Calculated properties

Compound & Space group & System & measured & Theory & Surface IP [eV] \\
\hline
YP3O9 & P21/m & (100) surface, ending in O over 5 O, from the bulk band edges & - & HSE06 & 9.43 \\
ilmenite-type NiTiO$_{3}$ & - & (10$\bar{1}$4) face, O-terminated, with 2 O beneath, from the bulk band edges & - & HSE06 & 7.83 \\
AlN & P4$_{2}$/mnm, No. 136 & (110) face, 16.8 Å film & AlN (P63mc): surface ionisation energy 9.5 eV (air-exposed epitaxial film, unchanged after sputter and anneal, synchrotron ARUPS) & r²SCAN & 5.81 \\
defect chalcopyrite ZnGa$_{2}$Se$_{4}$ & - & (102) face, Se-terminated, with ZnGa$_{2}$Se$_{3}$ beneath, from the bulk band edges & - & r²SCAN & 6.30 \\